Computed values

InTaO4 (Cmcm) by optB88-vdW → volume of the conventional unit cell 362.6 Å³, number of formula units Z 4
monoclinic C$_4$H$_{12}$Cl$_2$PtS$_2$ (P2$_1$/c) by r2SCAN+D3(BJ) → volume of the unit cell 473.8 Å³, number of atoms in the cell 42